Computed values

Within r2SCAN meta-GGA, Cs7Ca4(N3)15 (No. 2) is found to have a m*_DOS (electrons) of 5.2 m₀, an effective density of states at the conduction band edge at 300 K of 3e+20 cm⁻³, an energy separation between the two lowest conduction bands of 0.05 eV, a hole effective mass of 18 m₀, a m*_DOS,h of 10 m₀ and a valence band effective density of states Nv at 300 K of 8.1e+20 cm⁻³. TeS2 (P-3m1) was studied in r2SCAN+rVV10, where its minimum tellurium–sulfur bond distance d_min equals 2.68 Å. Rh2Ni3 (No. 139) was studied in WC, where its magnetization M equals 0.68 μ_B/atom. Within SevenNet-l3i5 (machine-learned potential), a Ga-on-Al substitution (Ga_Al) in inverse Heusler Fe2CoAl (1/8 substitution) is found to have an energy of substitution of 0.64 eV. Within r2SCAN+rVV10, LaSb3 (No. 12) is found to have an average QTAIM atomic volume of La of 23.8 Å^3 and an average QTAIM atomic volume of Sb of 32.0 Å^3. Within r2SCAN meta-GGA, Th6RuSn2 (P-62m) is found to have a Vzz at the Ru nucleus of 6.93 ×10²¹ V/m², a (Vxx − Vyy)/Vzz at the Ru site of 0.00, a magnitude of the Ru quadrupole coupling constant of 77.0 MHz, a highest NQR transition frequency for Ru of 23.1 MHz, a Vzz at the Sn nucleus of 4.11 ×10²¹ V/m² and a (Vxx − Vyy)/Vzz at the Sn site of 0.00. Ta5Nb4Rh2 (C2/m) was studied in r2SCAN meta-GGA, where its per-atom electron population of the occupied Ta(5d) states equals 3.9, its occupied Ta 5d band center relative to the Fermi level equals -2.15 eV, its per-atom electron population of the occupied Nb(4d) states equals 4.2, its occupied Nb 4d band center relative to the Fermi level equals -2.12 eV, its per-atom electron population of the occupied Rh(4d) states equals 8.2 and its occupied Rh 4d band center relative to the Fermi level equals -3.39 eV. Within r2SCAN+rVV10, non-crystalline Ta0.52Ti0.21Ge0.2Nb0.07O2.295 (remark: a learned potential made the glass) is found to have a specific heat capacity in the harmonic approximation at 100 K of 0.154 J/(g K), a specific heat capacity in the harmonic approximation at 150 K of 0.230 J/(g K), a specific heat capacity in the harmonic approximation at 200 K of 0.289 J/(g K), a specific heat capacity in the harmonic approximation at 250 K of 0.334 J/(g K), a specific heat capacity in the harmonic approximation at 300 K of 0.368 J/(g K) and a specific heat capacity in the harmonic approximation at 400 K of 0.415 J/(g K). Within r2SCAN+rVV10, Cs3AuPo (No. 176) is found to have an interband contribution to ε2 at 3 eV of 2.8 and an interband contribution to ε2 at 5 eV of 3.7. LiTlS2 (No. 122) was studied in r2SCAN meta-GGA, where its per-atom electron population of the occupied Tl(6s) states equals 1.1, its Tl 6s-band center vs. VBM (occupied states) equals -5.99 eV, its per-atom electron population of the occupied Tl(6p) states equals 1.4, its per-atom electron population of the occupied S(3p) states equals 4.8 and its S 3p-band center vs. VBM (occupied states) equals -1.50 eV. Within r2SCAN+DMFT at 600 K with a fixed double counting, paramagnetic, FeCo (Fd-3m) is found to have a DMFT bandgap Eg in the PM phase of 0.0 eV, a maximum root-mean-square z component of the instantaneous local moment in DMFT of 2.43 Bohr magnetons and a largest persistent on-site moment along one axis in the paramagnetic DMFT solution of 1.96 Bohr magnetons. When FeCo (phase not stated) is measured, the band gap is 0 eV (metallic, no gap). CuF3 (No. 182) (temperature: 300 K) was studied in r2SCAN meta-GGA, where its lattice thermal conductivity κL of an individual 100 nm crystallite along the a axis equals 7.8 W/m·K, its lattice thermal conductivity along the b axis within a single 100 nm grain equals 7.8 W/m·K and its lattice contribution to the thermal conductivity along c within one grain of size 100 nm equals 15 W/m·K.